Y3IrAu2Zn3 (#189) | DFT (r2SCAN) | E_above_hull: 22 meV/atom | cohesion energy: 4.14 eV/atom | total DOS at the Fermi energy: 0.78 per eV per atom | band value of the electronic specific heat coefficient: 16.56 mJ/(mol K²) | theoretical density: 9.58 g/cm3 | formation energy per atom including spin-orbit coupling: -0.742 eV/atom
AgSnSe2 (P4/mmm) | DFT (r2SCAN) | E_above_hull: 68 meV/atom | cohesion energy: 3.07 eV/atom | total DOS at the Fermi energy: 0.49 per eV per atom | band value of the electronic specific heat coefficient: 4.64 mJ/(mol K²) | theoretical density: 6.84 g/cm3 | formation energy per atom including spin-orbit coupling: -0.263 eV/atom [experiment: AgSnSe2 (Fm-3m): formation enthalpy = -124.9 kJ/mol (298 K, saturated solid solution based on AgSnSe2, extrapolated from 210-310 C, galvanic cell EMF); AgSnSe2 (cubic, Fm-3m): density = 6.97 g/cm³]